Calculated properties

At the r2SCAN+rVV10 level, tetragonal KSrTiTaO6 (P4mm) shows a cell volume V (10 atoms) of 123.2 Å³.
At the PBEsol level, Ga2Al2As3Sb (C2) shows a cell volume V (16 atoms) of 386.8 Å³ and a volume per atom of 24.18 Å³.
At the r2SCAN+rVV10 level, Fr2SnCl4 (I4/mmm) shows a cell volume V (Z = 2) of 531.2 Å³.
At the r2SCAN+U level, trigonal Sr3Mn2AlO9 (P-3m1) shows a cell volume V of 164.7 Å³, a number of atoms in the cell of 15 and a volume per atom of 10.98 Å³.
According to r2SCAN, ZrTi3C2S2 (P3m1) has a cell volume V of 105.8 Å³ and a number of formula units Z of 1.
At the r2SCAN level, tetragonal Ag2CdGeSe4 (I-4) shows a cell volume V of 423.5 Å³ and a number of atoms in the cell of 16.
According to r2SCAN, Mg4In3 (I4/mmm) has a cell volume V of 327.5 Å³ and a number of atoms in the cell of 14.
According to PET-OMat-S (machine-learned potential), monoclinic VAs4 (C2/c) has a cell volume V (Z = 4) of 397.7 Å³.
According to r2SCAN, Li4Ba4Bi3Sb (I4mm) has a cell volume V (24 atoms) of 775.8 Å³.
According to PET-OMAD-S (machine-learned potential), rhombohedral ZnSiN2 (R-3m) has a cell volume V (hexagonal axes) of 102.1 Å³ and a number of formula units Z of 3.
At the MACE-MPA-0 (machine-learned potential) level, VTaSi2 (P-6m2) shows a cell volume V (Z = 1) of 79.76 Å³.
At the PBEsol level, orthorhombic Cd2MoC2 (Imm2) shows a cell volume V (Z = 2) of 180.4 Å³.
At the r2SCAN level, rhombohedral Mg2Pt3In2 (R-3m) shows a cell volume V (hexagonal axes) of 387.2 Å³ and a number of formula units Z of 3.
At the r2SCAN level, beta-Nb2C shows a cell volume V of 126.4 Å³ and a number of formula units Z of 3.
According to r2SCAN+rVV10, monoclinic LaCu2In2 (C2/m) has a cell volume V of 213.0 Å³ and a number of formula units Z of 2.
At the PBEsol level, orthorhombic ordered InAs0.5Sb0.5 (Pmm2) shows a cell volume V of 376.1 Å³, a number of atoms in the cell of 12 and a volume per atom of 31.34 Å³.